Simulation summary

With r2SCAN+rVV10, we obtain for MgGeF4 [C2] a S_vib at 50 K of 15.6 J/(mol K), a S_vib at 100 K of 45.6 J/(mol K), a S_vib at 200 K of 103.8 J/(mol K), a S_vib at 298 K of 150.0 J/(mol K), a S_vib at 600 K of 244.8 J/(mol K) and a S_vib at 1000 K of 318.6 J/(mol K).

Calculations on NbV2Al [Fm-3m] with r2SCAN yield a S_vib at 50 K of 3.6 J/(mol K), a S_vib at 100 K of 21.6 J/(mol K), a S_vib at 200 K of 65.6 J/(mol K), a S_vib at 298 K of 99.2 J/(mol K), a S_vib at 600 K of 164.8 J/(mol K) and a S_vib at 1000 K of 214.8 J/(mol K).

With r2SCAN, we obtain for LaAu2(SO4)4 [C2/m] a S_vib at 50 K of 51 J/(mol K), a S_vib at 100 K of 143 J/(mol K), a S_vib at 200 K of 306 J/(mol K), a S_vib at 298 K of 439 J/(mol K), a S_vib at 600 K of 745 J/(mol K) and a S_vib at 1000 K of 1010 J/(mol K).

Calculations on SrPdF5 [C2/c] with r2SCAN yield a S_vib at 50 K of 25.9 J/(mol K), a S_vib at 100 K of 69.3 J/(mol K), a S_vib at 200 K of 145.6 J/(mol K), a S_vib at 298 K of 202.3 J/(mol K), a S_vib at 600 K of 315.0 J/(mol K) and a S_vib at 1000 K of 401.8 J/(mol K).

With r2SCAN, we obtain for Zr3O3N2 [Cm] a S_vib at 50 K of 6.4 J/(mol K), a S_vib at 100 K of 31.2 J/(mol K), a S_vib at 200 K of 90.4 J/(mol K), a S_vib at 298 K of 144.8 J/(mol K), a S_vib at 600 K of 263.2 J/(mol K) and a S_vib at 1000 K of 360.0 J/(mol K).

With r2SCAN+rVV10, we obtain for K2PtCl4 [P4/mmm] a S_vib at 50 K of 41.3 J/(mol K), a S_vib at 100 K of 105.0 J/(mol K), a S_vib at 200 K of 200.2 J/(mol K), a S_vib at 298 K of 263.9 J/(mol K), a S_vib at 600 K of 382.2 J/(mol K) and a S_vib at 1000 K of 470.4 J/(mol K).

Calculations on antiperovskite Y3SnC with r2SCAN yield a S_vib at 50 K of 18.0 J/(mol K), a S_vib at 100 K of 58.5 J/(mol K), a S_vib at 200 K of 121.5 J/(mol K), a S_vib at 298 K of 165.0 J/(mol K), a S_vib at 600 K of 247.5 J/(mol K) and a S_vib at 1000 K of 310.0 J/(mol K).

With r2SCAN+U, we obtain for LuFeO3 orthoferrite a S_vib at 50 K of 7.5 J/(mol K), a S_vib at 100 K of 26.0 J/(mol K), a S_vib at 200 K of 67.0 J/(mol K), a S_vib at 298 K of 102.5 J/(mol K), a S_vib at 600 K of 179.0 J/(mol K) and a S_vib at 1000 K of 240.0 J/(mol K).

Calculations on Ag6TeO6 (silver orthotellurate) [R-3] with r2SCAN yield a S_vib at 50 K of 79 J/(mol K), a S_vib at 100 K of 173 J/(mol K), a S_vib at 200 K of 312 J/(mol K), a S_vib at 298 K of 415 J/(mol K), a S_vib at 600 K of 621 J/(mol K) and a S_vib at 1000 K of 783 J/(mol K).

With r2SCAN, we obtain for CsBrF4 (cesium tetrafluorobromate) [Immm] a S_vib at 50 K of 42.6 J/(mol K), a S_vib at 100 K of 93.6 J/(mol K), a S_vib at 200 K of 166.8 J/(mol K), a S_vib at 298 K of 217.8 J/(mol K), a S_vib at 600 K of 316.2 J/(mol K) and a S_vib at 1000 K of 391.2 J/(mol K).

With r2SCAN+rVV10, we obtain for Ba5CaTe6 [C2/m] a S_vib at 50 K of 116 J/(mol K), a S_vib at 100 K of 272 J/(mol K), a S_vib at 200 K of 466 J/(mol K), a S_vib at 298 K of 582 J/(mol K), a S_vib at 600 K of 790 J/(mol K) and a S_vib at 1000 K of 942 J/(mol K).

When GeO2 (P3121) is measured, the standard entropy is 55.27 J/(mol K) (trigonal, C8 type, 298 K). Calculations on α-quartz germanium dioxide (GeO2) with r2SCAN yield a S_vib at 50 K of 4.8 J/(mol K), a S_vib at 100 K of 15.9 J/(mol K), a S_vib at 200 K of 37.8 J/(mol K), a S_vib at 298 K of 56.7 J/(mol K), a S_vib at 600 K of 98.7 J/(mol K) and a S_vib at 1000 K of 134.1 J/(mol K).

In the lab, Sc2S3 (Fddd) shows a standard entropy of 29.5 cal/(mol K) (298 K). Calculations on Sc2S3 (scandium(III) sulfide) [Fddd] with r2SCAN yield a S_vib at 50 K of 6.5 J/(mol K), a S_vib at 100 K of 30.5 J/(mol K), a S_vib at 200 K of 86.0 J/(mol K), a S_vib at 298 K of 128.0 J/(mol K), a S_vib at 600 K of 210.0 J/(mol K) and a S_vib at 1000 K of 273.0 J/(mol K).

Calculations on C4H10Hg2O6P2 [P21/c] with r2SCAN+rVV10 yield a S_vib at 50 K of 55 J/(mol K), a S_vib at 100 K of 127 J/(mol K), a S_vib at 200 K of 247 J/(mol K), a S_vib at 298 K of 341 J/(mol K), a S_vib at 600 K of 576 J/(mol K) and a S_vib at 1000 K of 802 J/(mol K).

Calculations on ZnPt3O8 [R-3m] with r2SCAN+rVV10 yield a S_vib at 50 K of 22 J/(mol K), a S_vib at 100 K of 60 J/(mol K), a S_vib at 200 K of 143 J/(mol K), a S_vib at 298 K of 220 J/(mol K), a S_vib at 600 K of 396 J/(mol K) and a S_vib at 1000 K of 541 J/(mol K).

With r2SCAN, we obtain for CuInCr4Se8 [F-43m] a S_vib at 50 K of 43 J/(mol K), a S_vib at 100 K of 150 J/(mol K), a S_vib at 200 K of 332 J/(mol K), a S_vib at 298 K of 459 J/(mol K), a S_vib at 600 K of 694 J/(mol K) and a S_vib at 1000 K of 871 J/(mol K).

With r2SCAN, we obtain for TiMnIrGe [F-43m] a S_vib at 50 K of 6.0 J/(mol K), a S_vib at 100 K of 28.4 J/(mol K), a S_vib at 200 K of 75.2 J/(mol K), a S_vib at 298 K of 110.0 J/(mol K), a S_vib at 600 K of 176.4 J/(mol K) and a S_vib at 1000 K of 226.4 J/(mol K).

With r2SCAN+rVV10, we obtain for Ac2SiI2 [R-3m] a S_vib at 50 K of 49.0 J/(mol K), a S_vib at 100 K of 110.0 J/(mol K), a S_vib at 200 K of 187.0 J/(mol K), a S_vib at 298 K of 234.5 J/(mol K), a S_vib at 600 K of 320.5 J/(mol K) and a S_vib at 1000 K of 384.0 J/(mol K).

With r2SCAN+rVV10, we obtain for C6ON2S4F [Cmc2_1] a S_vib at 50 K of 29 J/(mol K), a S_vib at 100 K of 76 J/(mol K), a S_vib at 200 K of 158 J/(mol K), a S_vib at 298 K of 230 J/(mol K), a S_vib at 600 K of 400 J/(mol K) and a S_vib at 1000 K of 556 J/(mol K).

Calculations on Y3NbO7 [C222_1] with r2SCAN yield a S_vib at 50 K of 14 J/(mol K), a S_vib at 100 K of 54 J/(mol K), a S_vib at 200 K of 146 J/(mol K), a S_vib at 298 K of 224 J/(mol K), a S_vib at 600 K of 393 J/(mol K) and a S_vib at 1000 K of 527 J/(mol K).

Calculations on KPb2Cl5 [P21/c] with r2SCAN+rVV10 yield a S_vib at 50 K of 62.4 J/(mol K), a S_vib at 100 K of 151.2 J/(mol K), a S_vib at 200 K of 271.2 J/(mol K), a S_vib at 298 K of 348.0 J/(mol K), a S_vib at 600 K of 484.8 J/(mol K) and a S_vib at 1000 K of 586.4 J/(mol K).

Calculations on Ag3BiTe3 [R-3] with r2SCAN+rVV10 yield a S_vib at 50 K of 92.4 J/(mol K), a S_vib at 100 K of 186.2 J/(mol K), a S_vib at 200 K of 298.9 J/(mol K), a S_vib at 298 K of 366.8 J/(mol K), a S_vib at 600 K of 487.9 J/(mol K) and a S_vib at 1000 K of 576.8 J/(mol K).

When Ga2Se3 (cubic, F-43m) is measured, the standard entropy is 179.9 J/(mol K) (298 K). Calculations on Ga2Se3 (gallium(III) selenide) [I4_1md] with r2SCAN+rVV10 yield a S_vib at 50 K of 30.0 J/(mol K), a S_vib at 100 K of 73.0 J/(mol K), a S_vib at 200 K of 140.0 J/(mol K), a S_vib at 298 K of 185.5 J/(mol K), a S_vib at 600 K of 269.5 J/(mol K) and a S_vib at 1000 K of 333.0 J/(mol K).

With r2SCAN, we obtain for Sc6IrO12 [R-3] a S_vib at 50 K of 13 J/(mol K), a S_vib at 100 K of 63 J/(mol K), a S_vib at 200 K of 198 J/(mol K), a S_vib at 298 K of 325 J/(mol K), a S_vib at 600 K of 608 J/(mol K) and a S_vib at 1000 K of 838 J/(mol K).